With r2SCAN shifted to the HSE06 gap, we obtain for tetragonal zinc difluoride (No. 137) an energy at which direct absorption first reaches 1 per micrometre of 6.60 eV, a calculated E_onset − Eg of 0.28 eV, an energy at which direct absorption first reaches 10 per micrometre of 7.27 eV, an absorption coefficient at 589 nm from direct transitions of 0.00 per μm and a photovoltaic efficiency limit of a 0.5 μm film from direct optical transitions of 0.0 %. Calculations on tetragonal AgZnPS4 (No. 82) with r2SCAN shifted to the HSE06 gap yield an energy at which direct absorption first reaches 1 per micrometre of 3.76 eV, a calculated E_onset − Eg of 0.20 eV, an energy at which direct absorption first reaches 10 per micrometre of 4.24 eV, an absorption coefficient at 589 nm from direct transitions of 0.00 per μm and a photovoltaic efficiency limit of a 0.5 μm film from direct optical transitions of 0.4 %. With r2SCAN shifted to the HSE06 gap, we obtain for Ba4Hf3TiO12 (Amm2) an energy at which direct absorption first reaches 1 per micrometre of 4.99 eV, a calculated E_onset − Eg of 0.48 eV, an energy at which direct absorption first reaches 10 per micrometre of 5.40 eV, an absorption coefficient at 589 nm from direct transitions of 0.00 per μm and a photovoltaic efficiency limit of a 0.5 μm film from direct optical transitions of 0.0 %. Calculations on triclinic Lu4Hf3O12 (No. 2) with r2SCAN shifted to the HSE06 gap yield an energy at which direct absorption first reaches 1 per micrometre of 6.19 eV, a calculated E_onset − Eg of 0.06 eV, an energy at which direct absorption first reaches 10 per micrometre of 6.73 eV, an absorption coefficient at 589 nm from direct transitions of 0.00 per μm and a photovoltaic efficiency limit of a 0.5 μm film from direct optical transitions of 0.0 %. With r2SCAN shifted to the HSE06 gap, we obtain for RbPr(CO3)2 (C2/c) (remark: 4f levels left out) an energy at which direct absorption first reaches 1 per micrometre of 6.72 eV, a calculated E_onset − Eg of 0.74 eV, an energy at which direct absorption first reaches 10 per micrometre of 7.39 eV, an absorption coefficient at 589 nm from direct transitions of 0.00 per μm and a photovoltaic efficiency limit of a 0.5 μm film from direct optical transitions of 0.0 %. Calculations on K3AgCo2Cl8 (P-3m1) with r2SCAN+U+rVV10 shifted to the HSE06 gap yield an energy at which direct absorption first reaches 1 per micrometre of 4.34 eV, a calculated E_onset − Eg of 0.38 eV, an energy at which direct absorption first reaches 10 per micrometre of 4.65 eV, an absorption coefficient at 589 nm from direct transitions of 0.00 per μm and a photovoltaic efficiency limit of a 0.5 μm film from direct optical transitions of 0.0 %. Calculations on monoclinic C6H4N2O10Zn (No. 15) with r2SCAN+rVV10 shifted to the HSE06 gap yield an energy at which direct absorption first reaches 1 per micrometre of 3.09 eV, a calculated E_onset − Eg of 0.01 eV, an energy at which direct absorption first reaches 10 per micrometre of 3.26 eV, an absorption coefficient at 589 nm from direct transitions of 0.00 per μm and a photovoltaic efficiency limit of a 0.5 μm film from direct optical transitions of 3.5 %. With r2SCAN+rVV10 shifted to the HSE06 gap, we obtain for orthorhombic Tl2HgCl3F (No. 71) an energy at which direct absorption first reaches 1 per micrometre of 3.39 eV, a calculated E_onset − Eg of 0.79 eV, an energy at which direct absorption first reaches 10 per micrometre of 3.99 eV, an absorption coefficient at 589 nm from direct transitions of 0.00 per μm and a photovoltaic efficiency limit of a 0.5 μm film from direct optical transitions of 1.2 %. With r2SCAN shifted to the HSE06 gap with spin–orbit coupling, we obtain for rhombohedral RbAuI2 (No. 166) an energy at which direct absorption first reaches 1 per micrometre of 4.37 eV, a calculated E_onset − Eg of 0.59 eV, an energy at which direct absorption first reaches 10 per micrometre of 4.73 eV, an absorption coefficient at 589 nm from direct transitions of 0.00 per μm and a photovoltaic efficiency limit of a 0.5 μm film from direct optical transitions of 0.0 %. Calculations on monoclinic TlInCr2O8 (No. 12) with r2SCAN shifted to the HSE06 gap yield an energy at which direct absorption first reaches 1 per micrometre of 3.54 eV, a calculated E_onset − Eg of 0.12 eV, an energy at which direct absorption first reaches 10 per micrometre of 3.77 eV, an absorption coefficient at 589 nm from direct transitions of 0.00 per μm and a photovoltaic efficiency limit of a 0.5 μm film from direct optical transitions of 1.0 %. Calculations on monoclinic C14H12Fe2N2O6 (No. 14) with r2SCAN+rVV10 shifted to the HSE06 gap yield an energy at which direct absorption first reaches 1 per micrometre of 3.57 eV, a calculated E_onset − Eg of 0.04 eV, an energy at which direct absorption first reaches 10 per micrometre of 3.60 eV, an absorption coefficient at 589 nm from direct transitions of 0.00 per μm and a photovoltaic efficiency limit of a 0.5 μm film from direct optical transitions of 0.9 %. With r2SCAN shifted to the HSE06 gap, we obtain for tetragonal KNaAgPS4 (No. 82) an energy at which direct absorption first reaches 1 per micrometre of 3.68 eV, a calculated E_onset − Eg of 0.47 eV, an energy at which direct absorption first reaches 10 per micrometre of 4.39 eV, an absorption coefficient at 589 nm from direct transitions of 0.00 per μm and a photovoltaic efficiency limit of a 0.5 μm film from direct optical transitions of 1.0 %.